Calculated properties

r²SCAN run on Pt2PdRh (No. 166) finished: mean interband ε2 from 800 to 2500 nm = 71
r²SCAN run on Al3PdRu2 (No. 65) finished: mean interband ε2 from 800 to 2500 nm = 17
r²SCAN run on Pt4TaCa2Ge3 (No. 115) finished: mean interband ε2 from 800 to 2500 nm = 25
r²SCAN run on Pd9AuTe2 (P4/mmm) finished: mean interband ε2 from 800 to 2500 nm = 56
r²SCAN run on Ga2FeTi (No. 123) finished: mean interband ε2 from 800 to 2500 nm = 41
r²SCAN run on Ti6BeSb2 (P-62m) finished: mean interband ε2 from 800 to 2500 nm = 36
r²SCAN run on CoTiZr (No. 11) finished: mean interband ε2 from 800 to 2500 nm = 48
r²SCAN run on Co5MoTi4 (No. 123) finished: mean interband ε2 from 800 to 2500 nm = 25
r²SCAN run on CoMoP2 (No. 62) finished: mean interband ε2 from 800 to 2500 nm = 23
r²SCAN run on In3PtCa3Ge2 (No. 189) finished: mean interband ε2 from 800 to 2500 nm = 18
r²SCAN run on Rh3ScLa2Sb4 (No. 115) finished: mean interband ε2 from 800 to 2500 nm = 19
r²SCAN run on GaMnV4 (No. 123) finished: mean interband ε2 from 800 to 2500 nm = 34